- Ca3Si8P14 [P21/c, #14], vacancy on the P sublattice, site multiplicity 4, Wyckoff letter e, coordinates 0.16 0.55 0.87: r2SCAN with HSE06 band edges (remark: further charges may be stable) transition level above valence band (+1/0) 0.71 eV, transition level below conduction band (+1/0) 0.81 eV, transition level above valence band (0/-1) 1.32 eV, transition level below conduction band (0/-1) 0.21 eV
- SiSeS [P21/c, #14], H at an interstitial site: hybrid DFT (HSE06) transition level above valence band (+1/-1) 2.00 eV, transition level below conduction band (+1/-1) 1.69 eV
- melt-quenched amorphous Ga2O3, Au on the Ga site, site-averaged: hybrid DFT (HSE06) (remark: this method failed its lab check; a learned potential made the glass) transition level above valence band (+1/0) 1.04 eV, transition level below conduction band (+1/0) 2.71 eV, transition level above valence band (0/-1) 2.63 eV, transition level below conduction band (0/-1) 1.11 eV, transition level above valence band (-1/-2) 2.69 eV, transition level below conduction band (-1/-2) 1.06 eV
- Ag2Ga2TeSe3 [C2, #5], vacancy on the Ga sublattice: r2SCAN+rVV10 with HSE06 band edges (remark: further charges may be stable) transition level above valence band (+2/0) 0.07 eV, transition level below conduction band (+2/0) 1.29 eV
- Li4CaB10O16(OH)4 [Pnc2, #30], Mg on the Li site, on the 4c site with fractional coordinates (0.32, 0.55, 0.19): hybrid DFT (HSE06) transition level above valence band (+1/-1) 4.64 eV, transition level below conduction band (+1/-1) 2.22 eV
- Ca3BN3 [P4/mmm], S on N's site, site 1c at 0.5 0.5 0: hybrid DFT (HSE06) transition level above valence band (+1/0) 1.30 eV, transition level below conduction band (+1/0) 0.02 eV
- hexagonal La2O3 [P-3m1, #164], pair made of H at an interstitial site and a vacancy on the La sublattice: PBE0 transition level above valence band (-2/-4) 4.50 eV
- ordered BaSe0.5S0.5 [R-3m, #166], native Se interstitial: r2SCAN+rVV10 with HSE06 band edges transition level above valence band (+2/0) 0.64 eV, transition level below conduction band (+2/0) 2.27 eV
- CuZn2AlSe4 [I-42m], Zn vacancy: r2SCAN with HSE06 band edges (remark: further charges may be stable) transition level above valence band (-1/-2) 0.86 eV, transition level below conduction band (-1/-2) 1.37 eV
- AlICl6 [P21, #4], vacancy on the Cl sublattice, 2a position with (x, y, z) = (0.2, 0.04, 0.32): hybrid DFT (HSE06) (remark: further charges may be stable) transition level above valence band (+1/-1) 1.27 eV, transition level below conduction band (+1/-1) 2.15 eV
- C [Fd-3m, #227], pair made of H at an interstitial site and Si at a substitutional site: DFT (r2SCAN) (remark: Si_C–H_i(0) is lower with its parts further apart) transition level above valence band (+1/0) 1.48 eV, transition level above valence band (0/-1) 3.21 eV
- LuBiO3 [Pnma], Sn on Bi's site: r2SCAN with HSE06 band edges transition level above valence band (+1/-1) 2.08 eV, transition level below conduction band (+1/-1) 1.88 eV